First-principles data

Crystal & Symmetry & Functional & Result \\
\hline
LaBiTe & P4/nmm & r²SCAN+rVV10 & volume of the unit cell (Z = 2) 195.2 Å³ \\
Y2Zr3O9 & P-1 & r²SCAN & volume of the unit cell 350.3 Å³; number of atoms in the cell 28 \\
half-Heusler HfRhAs & - & r²SCAN & volume of the unit cell 220.9 Å³; number of atoms in the cell 12 \\
RbPb & C2/c & r²SCAN & volume of the unit cell 1472 Å³; number of formula units Z 16 \\
VC & P4/mmm & r²SCAN & volume of the unit cell (10 atoms) 91.40 Å³ \\
KBrF2 & P63/mmc & PET-MAD-S 1.6 (machine-learned potential) & volume of the unit cell (Z = 2) 193.2 Å³ \\
InAsTe3 & P21/m & HSE06 & volume of the unit cell 437.8 Å³; number of atoms in the cell 10 \\
Hf2SbN & P63/mmc & r²SCAN & volume of the unit cell (8 atoms) 134.6 Å³ \\
ordered W0.5Mo0.5S2 & Pm & PBE+D3(BJ) & volume of the unit cell (6 atoms) 103.6 Å³; volume per atom 17.27 Å³ \\
ZrNCl & R-3m & LDA & volume of the unit cell (hexagonal axes, Z = 6) 298.3 Å³ \\
FrAgCu2S2 & C2/m & BEEF-vdW & volume of the unit cell (Z = 2) 381.3 Å³ \\
RbYS2 & R-3m & PET-OMAD-S (machine-learned potential) & volume of the unit cell (hexagonal axes, 12 atoms) 316.6 Å³ \\
GdB6 & Pm-3m & optB88-vdW & volume of the unit cell (7 atoms) 69.44 Å³ \\
Pt2B & Pnnm & r²SCAN+SOC & volume of the unit cell 78.37 Å³; number of atoms in the cell 6; volume per atom 13.06 Å³ \\
TiAg & Pmma & PET-OMat-S (machine-learned potential) & volume of the unit cell (Z = 2) 69.07 Å³ \\
orthorhombic MgSiN2 & Pna21 & LAK & volume of the unit cell 169.8 Å³; number of formula units Z 4 \\
rock salt NaI & - & r²SCAN+rVV10 & volume of the unit cell (8 atoms) 261.8 Å³; volume per atom 32.72 Å³ \\
CmHBr2 & P63/mmc & r²SCAN+rVV10 & volume of the unit cell 185.2 Å³; number of atoms in the cell 8; volume per atom 23.15 Å³ \\
MgTiN2 & R-3m & r²SCANh & volume of the unit cell (hexagonal axes, 12 atoms) 116.4 Å³; volume per atom 9.700 Å³ \\
hcp Ag & P63/mmc & HISS & volume of the unit cell 35.53 Å³; number of atoms in the cell 2 \\
C40 TaSi2 & - & PET-MAD-S 1.6 (machine-learned potential) & volume of the unit cell 128.0 Å³; number of formula units Z 3; volume per atom 14.23 Å³ \\
NbMoSi & Pnma & PET-OMAD-S (machine-learned potential) & volume of the unit cell (12 atoms) 183.0 Å³ \\
MgSiAs2 & Pna21 & vdW-DF-cx & volume of the unit cell 384.9 Å³; number of atoms in the cell 16 \\
ScIn3 & Fm-3m & HSE06 & volume of the unit cell (Z = 4) 393.9 Å³ \\